Ni5Pt4 (I4/mmm) by PET-OMat-S (machine-learned potential) => unit-cell volume (18 atoms) 235.2 Å³
C16 NiZr2 (I4/mcm) by SevenNet-l3i5 (machine-learned potential) => unit-cell volume 222.4 Å³, number of atoms in the cell 12, volume per atom 18.53 Å³
rhombohedral Pd₄In₃ (R3̄) by DFT-r2SCAN => unit-cell volume (hexagonal axes, Z = 6) 719.9 Å³
SmTaO4 (C2/c) by DFT-HSE06 => unit-cell volume 308.2 Å³, number of formula units Z 4
orthorhombic FeGaSi₂ (Cmcm) by SevenNet-0 (machine-learned potential) => unit-cell volume (16 atoms) 211.8 Å³
monoclinic CuZn₂O₃ (Cm) by vdW-DF-C09 (remark: doubtful) => unit-cell volume (24 atoms) 280.4 Å³, volume per atom 11.68 Å³
TaCuGa2 (P4/mmm) by DFT-r2SCAN => unit-cell volume (4 atoms) 58.32 Å³
cubic ytterbium telluride (YbTe) (Fm3̄m) by r2SCAN+rVV10 => unit-cell volume (Z = 4) 241.4 Å³, volume per atom 30.17 Å³
orthorhombic FrPdSe₂ (Cmcm) by r2SCAN+D3(BJ) (remark: doubtful: it relaxed to a cell whose proportions differ from the given one's by over 8%) => unit-cell volume (Z = 4) 628.9 Å³, volume per atom 39.31 Å³
rhombohedral ordered Ge₀.₆Sn₀.₄Se₀.₈Te₀.₂ (R3m) by DFT-PBEsol => unit-cell volume (hexagonal axes) 732.1 Å³, number of atoms in the cell 30, volume per atom 24.40 Å³
monoclinic MgBe₈P₆ (P2/m) by DFT-r2SCAN => unit-cell volume (30 atoms) 407.4 Å³, volume per atom 13.58 Å³
trigonal SnGeSi₄ (P3m1) by DFT-PBE => unit-cell volume 139.7 Å³, number of formula units Z 1, volume per atom 23.29 Å³
monoclinic La₂Hf₄O₁₁ (C2) by DFT-r2SCAN => unit-cell volume 436.6 Å³, number of atoms in the cell 34
monoclinic Cu₂Ge₄Sb₅As (Cm) by DFT-HSE06 => unit-cell volume 641.6 Å³, number of formula units Z 2
AlB2-type plutonium diboride (P6/mmm) by DFT (LDA) (remark: not the ground state) => unit-cell volume 31.70 Å³, number of formula units Z 1
tetragonal Cr₅SiB₂ (I4/mcm) by DFT-r2SCAN => unit-cell volume (32 atoms) 334.1 Å³
tetragonal NaY(SeO₄)₂ (I4̄) by DFT-r2SCAN => unit-cell volume (Z = 2) 287.0 Å³, volume per atom 11.96 Å³
monoclinic ordered Ga₀.₅Al₀.₅Sb₀.₂₅As₀.₇₅ (Cm) by PBE+D3(BJ) => unit-cell volume (16 atoms) 394.7 Å³, volume per atom 24.67 Å³
rhombohedral ScSb₃Se₂Te₄ (R3m) by PBE+D3(BJ) => unit-cell volume (hexagonal axes) 866.4 Å³, number of formula units Z 3
trigonal InAl₅As₃Bi₃ (P3m1) by DFT-r2SCAN => unit-cell volume 339.7 Å³, number of atoms in the cell 12, volume per atom 28.31 Å³
rhombohedral Cs₂K₂ZnSb₂ (R3̄m) by DFT (LDA) => unit-cell volume (hexagonal axes) 892.1 Å³, number of formula units Z 3
cubic HfIr₂Zn (Fm3̄m) by DFT-r2SCAN => unit-cell volume 246.4 Å³, number of formula units Z 4, volume per atom 15.40 Å³
cubic CaTi₂SnO₆ (Fm3̄m) by SevenNet-0 (machine-learned potential) => unit-cell volume 482.0 Å³, number of atoms in the cell 40
GaB3N2P2 (Imm2) by PBE+D3(BJ) => unit-cell volume 227.7 Å³, number of formula units Z 2